Computed values

r2SCAN run on YMg3Rh (space group P21/m) finished: single-crystal elastic constant C11 = 113 GPa, single-crystal elastic constant C12 = 34.3 GPa, single-crystal elastic constant C13 = 32.3 GPa, single-crystal elastic constant C22 = 102 GPa, single-crystal elastic constant C23 = 25.5 GPa, single-crystal elastic constant C33 = 105 GPa
r2SCAN run on CuBe2GaS4 (space group I-42m) finished: single-crystal elastic constant C11 = 137 GPa, single-crystal elastic constant C12 = 66.7 GPa, single-crystal elastic constant C13 = 70.2 GPa, single-crystal elastic constant C33 = 143 GPa, single-crystal elastic constant C44 = 68.5 GPa, single-crystal elastic constant C66 = 65.9 GPa
r2SCAN run on Ni3PtAl4 (space group P4/mmm) finished: single-crystal elastic constant C11 = 216 GPa, single-crystal elastic constant C12 = 161 GPa, single-crystal elastic constant C13 = 169 GPa, single-crystal elastic constant C33 = 222 GPa, single-crystal elastic constant C44 = 120 GPa, single-crystal elastic constant C66 = 119 GPa
r2SCAN run on Fe2CoAl (space group Immm) finished: single-crystal elastic constant C11 = 211 GPa, single-crystal elastic constant C12 = 120 GPa, single-crystal elastic constant C13 = 133 GPa, single-crystal elastic constant C22 = 321 GPa, single-crystal elastic constant C23 = 38.7 GPa, single-crystal elastic constant C33 = 303 GPa
r2SCAN run on Li2GeTeO6 (space group R3) finished: single-crystal elastic constant C15 = 5.7 GPa
r2SCAN run on ZrNiGe (space group Pnma) finished: single-crystal elastic constant C11 = 268 GPa, single-crystal elastic constant C12 = 107 GPa, single-crystal elastic constant C13 = 95.2 GPa, single-crystal elastic constant C22 = 260 GPa, single-crystal elastic constant C23 = 129 GPa, single-crystal elastic constant C33 = 276 GPa
r2SCAN run on ZrTiZn (space group P4/nmm) finished: single-crystal elastic constant C11 = 140 GPa, single-crystal elastic constant C12 = 92.3 GPa, single-crystal elastic constant C13 = 78.6 GPa, single-crystal elastic constant C33 = 155 GPa, single-crystal elastic constant C44 = 62.4 GPa, single-crystal elastic constant C66 = 38.2 GPa
r2SCAN run on BaP4O11 (space group P21/c) finished: single-crystal elastic constant C46 = 1.5 GPa